Calculated properties

Formula	Symmetry	Functional	Result
Cu-Ag-Sn compound CuAgSn	R-3m, No. 166	PET-MAD-S 1.6 (machine-learned potential)	unit cell volume (hexagonal axes) 346.5 Å³; number of atoms in the cell 18; volume per atom 19.25 Å³
hexagonal close-packed nickel	-	PBE	conventional cell volume 21.80 Å³; number of atoms in the cell 2
C49 HfSi2	Cmcm	SOGGA	cell volume (12 atoms) 188.6 Å³
SrZrAs$_{2}$O$_{8}$	C2/m, No. 12	PBEsol	cell volume V 359.2 Å³; number of formula units Z 2
Ga2Al2N3P	Cmm2	PBEsol	volume of the unit cell (16 atoms) 207.4 Å³; volume per atom 12.96 Å³
Cu-Hf-Sn compound Cu$_{2}$HfSn	P6$_{3}$/mmc, No. 194	r²SCAN	unit cell volume (Z = 2) 132.1 Å³
VPt3	Pm-3m	r²SCAN	unit cell volume (Z = 1) 59.23 Å³; volume per atom 14.81 Å³
V$_{5}$AgC$_{2}$ (vanadium silver carbide)	Immm, No. 71	r²SCAN	cell volume V 187.4 Å³; number of atoms in the cell 16
In$_{2}$C$_{3}$N$_{6}$	R-3c, No. 167	PET-MAD-S 1.6 (machine-learned potential)	cell volume V (hexagonal axes, Z = 6) 919.7 Å³
MgScGaO4	R3m	SevenNet-l3i5 (machine-learned potential)	volume of the conventional unit cell (hexagonal axes) 243.6 Å³; number of atoms in the cell 21
KAc$_{3}$GeTe$_{3}$	P2$_{1}$/m, No. 11	r²SCAN+rVV10	unit cell volume 608.6 Å³; number of formula units Z 2; volume per atom 38.04 Å³
LaPt5	R3m	PET-OMat-S (machine-learned potential)	unit cell volume (hexagonal axes, Z = 3) 332.5 Å³